Computed values

Task: estimate the PBE result for TaMn$_2$ (#194).
Answer: unit cell volume (12 atoms) 157.9 Å³ and volume per atom 13.16 Å³

Task: estimate the r²SCAN result for Ti$_3$O$_5$ (#63).
Answer: cell volume V 369.3 Å³ and number of formula units Z 4

Task: estimate the HSE06 result for LiNbO3-type ZnSnO$_3$ (#161).
Answer: conventional cell volume (hexagonal axes) 336.7 Å³ and number of atoms in the cell 30

Q: What does r2SCANh give for CaRh$_2$O$_4$ (#62)?
A: The cell volume V (28 atoms) is 300.4 Å³.

Q: What does SevenNet-0 (machine-learned potential) give for Sr$_2$CoZnO$_2$Se$_2$ (#156) (remark: not the ground state)?
A: The unit cell volume (8 atoms) is 171.3 Å³.

Q: What does r²SCAN give for Ag$_2$InGaO$_4$ (#149)?
A: The unit cell volume (24 atoms) is 320.6 Å³ and the volume per atom is 13.36 Å³.

Q: What does r2SCAN+SOC give for Pb$_2$Sn$_2$SeTe$_3$ (#160)?
A: The unit-cell volume (hexagonal axes) is 782.9 Å³ and the number of formula units Z is 3.

Task: estimate the r2SCAN+rVV10 result for CrVP2S6 (C2).
Answer: unit cell volume (20 atoms) 390.6 Å³ and volume per atom 19.53 Å³

Task: estimate the MACE-MPA-0 (machine-learned potential) result for Mn$_2$AlPd$_9$ (#164).
Answer: unit cell volume (Z = 1) 183.0 Å³

Q: What does r2SCAN+rVV10 give for HfZr$_3$BN$_3$ (#221)?
A: The unit cell volume (8 atoms) is 99.36 Å³ and the volume per atom is 12.42 Å³.

Task: estimate the OFR2 result for PdIr$_2$Si$_2$ (#164).
Answer: volume of the conventional unit cell 71.96 Å³ and number of atoms in the cell 5

Task: estimate the HISS result for Cu2Al (Cmmm) (remark: doubtful: it relaxed to a cell whose proportions differ from the given one's by over 8%).
Answer: conventional cell volume 151.4 Å³ and number of formula units Z 4

Task: estimate the PBEsol result for Mg$_3$PtCu$_2$ (#123).
Answer: unit cell volume 90.94 Å³ and number of atoms in the cell 6

Task: estimate the OFR2 result for Ca$_2$GeSe$_3$ (#164).
Answer: cell volume V (6 atoms) 145.7 Å³

Task: estimate the r2SCAN+rVV10 result for Cs$_3$FeO$_3$ (#38).
Answer: volume of the conventional unit cell 339.2 Å³ and number of formula units Z 2

Task: estimate the PBEsol result for WTi2VS8 (Cmm2).
Answer: cell volume 435.2 Å³, number of formula units Z 2 and volume per atom 18.13 Å³

Q: What does MACE-MPA-0 (machine-learned potential) give for trigonal SSeTe₂Zn₄ (P3m1, no. 156)?
A: The unit cell volume is 206.7 Å³ and the number of formula units Z is 1.

Q: What does r2SCAN+U give for Cs$_2$TiCl$_4$ (#62)?
A: The volume of the conventional unit cell is 1014 Å³, the number of atoms in the cell is 28 and the volume per atom is 36.22 Å³.

Q: What does r²SCAN give for V$_2$CrFe$_3$Si$_2$ (#224)?
A: The volume of the conventional unit cell is 179.0 Å³, the number of formula units Z is 2 and the volume per atom is 11.19 Å³.

Q: What does PBEsol give for InAlBSb$_3$ (#9)?
A: The unit cell volume (24 atoms) is 636.4 Å³.

Task: estimate the PET-MAD-S 1.6 (machine-learned potential) result for tetragonal PdF$_2$.
Answer: cell volume 80.57 Å³ and number of formula units Z 2

Task: estimate the PET-MAD-S 1.6 (machine-learned potential) result for Cs2AcLaSe2S2 (P2/m).
Answer: volume of the unit cell (Z = 1) 282.7 Å³

Q: What does BLYP give for AgSb (#156) (remark: doubtful: it relaxed to a cell whose proportions differ from the given one's by over 8%)?
A: The unit-cell volume (4 atoms) is 109.1 Å³.

Task: estimate the r²SCAN result for LaYRu$_2$CSi$_2$ (#8).
Answer: cell volume V 250.7 Å³ and number of formula units Z 2

Q: What does HSE06 give for antifluorite Be$_2$C?
A: The unit cell volume is 80.16 Å³ and the number of atoms in the cell is 12.

Q: What does PBEsol give for Pb$_3$Nb$_2$SnO$_9$ (#99)?
A: The unit cell volume (15 atoms) is 215.8 Å³.

Task: estimate the PBEsol result for TaNb$_2$Mo$_3$ (#38).
Answer: unit cell volume (Z = 2) 195.9 Å³

Q: What does PBEsol give for CsCuCoS$_2$ (#119)?
A: The unit-cell volume (10 atoms) is 203.1 Å³.

Task: estimate the SevenNet-l3i5 (machine-learned potential) result for CoNiIn$_2$ (#123).
Answer: unit cell volume (4 atoms) 62.38 Å³ and volume per atom 15.59 Å³

Q: What does MS-PBEl give for Ti$_6$Al$_2$P (#189)?
A: The unit cell volume is 146.9 Å³ and the number of formula units Z is 1.

Q: What does r²SCAN give for MgS$_2$O$_7$ (#2)?
A: The unit-cell volume (20 atoms) is 270.0 Å³.

Q: What does PBEsol give for Li2TiF6 (P-31m)?
A: The volume of the unit cell is 91.21 Å³ and the number of formula units Z is 1.